Calculated properties

Q: What does r²SCAN give for VMoFe₂ intermetallic [P4/mmm]?
A: The energy above the convex hull is 186 meV/atom, the cohesive energy is 4.83 eV/atom, the density of states at the Fermi level is 0.63 per eV per atom, the γ_band is 5.88 mJ/(mol K²) and the density is 8.12 g/cm^3.

Q: What does r²SCAN give for Ti₃Ni₃PdAs₄ (titanium nickel palladium arsenide) [Pm]?
A: The energy above the convex hull is 16 meV/atom, the cohesive energy is 4.71 eV/atom, the density of states at the Fermi level is 0.19 per eV per atom, the γ_band is 4.8 mJ/(mol K²) and the density is 7.28 g/cm^3.

Q: What does r²SCAN give for Ca₅Rh₁₂Ga₇ intermetallic [R3̄m]?
A: The energy above the convex hull is 0.0 meV/atom, the cohesive energy is 4.68 eV/atom, the density of states at the Fermi level is 0.55 per eV per atom, the γ_band is 31.2 mJ/(mol K²) and the density is 7.74 g/cm^3.

Q: What does r²SCAN give for Na₃MnPu₂S₆ (sodium manganese plutonium sulfide) [C2/m]?
A: The energy above the convex hull is 12 meV/atom, the cohesive energy is 4.22 eV/atom, the density of states at the Fermi level is 0.50 per eV per atom, the γ_band is 14.2 mJ/(mol K²), the density is 5.01 g/cm^3 and the energy of formation including the spin-orbit interaction is -1.672 eV/atom.

Task: estimate the r²SCAN result for LaPt₃Ga₄ intermetallic [P4/mmm].
Answer: energy above the convex hull 31 meV/atom, cohesive energy 4.93 eV/atom, density of states at the Fermi level 0.48 per eV per atom, γ_band 9.04 mJ/(mol K²), density 11 g/cm^3 and energy of formation including the spin-orbit interaction -0.869 eV/atom

Q: What does r²SCAN give for MgCu₄ZnIn₂ intermetallic [P4/mmm]?
A: The energy above the convex hull is 113 meV/atom, the cohesive energy is 2.98 eV/atom, the density of states at the Fermi level is 0.19 per eV per atom, the γ_band is 3.52 mJ/(mol K²) and the density is 7.91 g/cm^3.

Task: estimate the r²SCAN result for Mg₃Au₄Al₄ intermetallic [Immm].
Answer: energy above the convex hull 66 meV/atom, cohesive energy 3.48 eV/atom, density of states at the Fermi level 0.30 per eV per atom, γ_band 7.9 mJ/(mol K²), density 7.93 g/cm^3 and energy of formation including the spin-orbit interaction -0.492 eV/atom

Q: What does r²SCAN give for MgTaNi₄ intermetallic [F4̄3m]?
A: The energy above the convex hull is 77 meV/atom, the cohesive energy is 4.91 eV/atom, the density of states at the Fermi level is 0.88 per eV per atom, the γ_band is 12.48 mJ/(mol K²), the density is 9.76 g/cm^3 and the energy of formation including the spin-orbit interaction is -0.199 eV/atom.

Q: What does r²SCAN+rVV10 give for Ba₃Sr₂LaTe₆ (barium strontium lanthanum telluride) [C2/m]?
A: The energy above the convex hull is 20 meV/atom, the cohesive energy is 4.51 eV/atom, the density of states at the Fermi level is 0.24 per eV per atom, the γ_band is 6.8 mJ/(mol K²), the density is 5.29 g/cm^3 and the energy of formation including the spin-orbit interaction is -2.017 eV/atom.

Task: estimate the r²SCAN result for Sc₄C₂TeSe [P6̄m2].
Answer: energy above the convex hull 0.0 meV/atom, cohesive energy 5.72 eV/atom, density of states at the Fermi level 0.19 per eV per atom, γ_band 3.60 mJ/(mol K²), density 4.93 g/cm^3 and energy of formation including the spin-orbit interaction -1.204 eV/atom

Q: What does r²SCAN give for Ni3AuN [Pmmm]?
A: The energy above the convex hull is 94 meV/atom, the cohesive energy is 4.38 eV/atom, the density of states at the Fermi level is 0.58 per eV per atom, the γ_band is 6.85 mJ/(mol K²), the density is 11.49 g/cm^3 and the energy of formation including the spin-orbit interaction is 0.043 eV/atom.

Q: What does r²SCAN give for ZrMn₅P₃ (zirconium manganese phosphide) [P2₁/m]?
A: The energy above the convex hull is 0.0 meV/atom, the cohesive energy is 4.32 eV/atom, the density of states at the Fermi level is 0.45 per eV per atom, the γ_band is 9.54 mJ/(mol K²) and the density is 6.43 g/cm^3.